Calculated properties

Compound	Space group	System	Functional	ρ_0 × λ (∥ c) [10⁻¹⁶ Ω m²]
tetragonal AgPt	P4/nmm	superlattice with a 2 + 2 repeat	PBEsol	17.21
tetragonal PdAu2InSb2	P-4m2	-	PBEsol	19.78